Simulation summary

hexagonal Ni9ZrSc2 (P63/mmc, No. 194) | r2SCAN | minimum Ni–Ni interatomic distance 2.37 Å | shortest Sc–Ni bond length 2.72 Å | shortest Zr–Ni bond length 2.75 Å
tetragonal Ir5MoTa4 (P4/mmm, No. 123) | r2SCAN | shortest Mo–Ir bond length 2.75 Å | shortest Ta–Ir bond length 2.79 Å